Calculated properties

compound & space group & theory & result \\
\hline
BaRh2 & Fd-3m & r2SCAN & cell volume (Z = 8) 485.3 Å³ \\
Er2CoSi2 & C2/m & r2SCAN & unit-cell volume (Z = 4) 364.2 Å³; volume per atom 18.21 Å³ \\
Pd3ZnO6 & Cmmm & r²SCAN+rVV10 & unit cell volume (20 atoms) 217.3 Å³; volume per atom 10.87 Å³ \\
ordered Ti0.5Zr0.5Si & C2/m & optB86b-vdW & cell volume V (8 atoms) 130.6 Å³ \\
Sc3C2 & R-3m & HSE06 & unit cell volume (hexagonal axes) 253.1 Å³; number of formula units Z 3; volume per atom 16.87 Å³ \\
Al4CO4 & Cmc21 & LDA & cell volume V 440.2 Å³; number of formula units Z 4 \\
CoCu2Al3 & P4/mmm & r2SCAN & conventional cell volume 74.34 Å³; number of formula units Z 1 \\
AuZn & P-6m2 & HSE06 & conventional cell volume (2 atoms) 37.53 Å³ \\
InGeP & Cm & LDA & conventional cell volume 119.7 Å³; number of formula units Z 2; volume per atom 19.96 Å³ \\
Bi2O2Te & I4/mmm & N12 & unit-cell volume 199.0 Å³; number of atoms in the cell 10; volume per atom 19.90 Å³ \\
Ca3LaSb3 & R3c & r²SCAN+rVV10 & volume of the conventional unit cell (hexagonal axes, Z = 6) 1302 Å³; volume per atom 30.99 Å³ \\
ScGa2AlN4 & P-4m2 & PET-OMat-S (machine-learned potential) & unit cell volume (8 atoms) 97.37 Å³ \\